{"compound": "Ca3AlSb3", "space_group": "Pnma", "system": "temperature: 600 K", "method": "r2SCAN+rVV10", "percentage ratio of third-order to harmonic forces under classical thermal sampling": 29, "percent 4-phonon contribution to τ⁻¹ of heat-carrying phonons": 10, "100 × κC/(κP + κC)": 19}
{"compound": "ordered Mg0.8Zn0.2Se", "space_group": "R3m", "system": "temperature: 300 K", "method": "r2SCAN+rVV10", "percentage ratio of third-order to harmonic forces under classical thermal sampling": 21, "percent 4-phonon contribution to τ⁻¹ of heat-carrying phonons": 16, "100 × κC/(κP + κC)": 1}
{"compound": "FeScTeO6", "space_group": "P42nm", "system": "at 300 K", "method": "r2SCAN+U", "percentage ratio of third-order to harmonic forces under classical thermal sampling": 13, "percent 4-phonon contribution to τ⁻¹ of heat-carrying phonons": 3, "100 × κC/(κP + κC)": 3}
{"compound": "Ca2ZnAsN", "space_group": "P21/m", "system": "at 600 K", "method": "r2SCAN meta-GGA", "percentage ratio of third-order to harmonic forces under classical thermal sampling": 27, "percent 4-phonon contribution to τ⁻¹ of heat-carrying phonons": 10, "100 × κC/(κP + κC)": 12}
{"compound": "CuAu-ordered GaSb0.5As0.5", "system": "temperature: 300 K", "method": "r2SCAN+rVV10", "percentage ratio of third-order to harmonic forces under classical thermal sampling": 17, "percent 4-phonon contribution to τ⁻¹ of heat-carrying phonons": 13, "100 × κC/(κP + κC)": 0.00}
{"compound": "CsGdCdTe3", "space_group": "Cmcm", "system": "temperature: 300 K", "method": "r2SCAN+rVV10", "percentage ratio of third-order to harmonic forces under classical thermal sampling": 23, "percent 4-phonon contribution to τ⁻¹ of heat-carrying phonons": 12, "100 × κC/(κP + κC)": 7}
{"compound": "Ba2MgMoO6", "space_group": "Fm-3m", "system": "at 600 K", "method": "r2SCAN meta-GGA", "percentage ratio of third-order to harmonic forces under classical thermal sampling": 21, "percent 4-phonon contribution to τ⁻¹ of heat-carrying phonons": 11, "100 × κC/(κP + κC)": 13}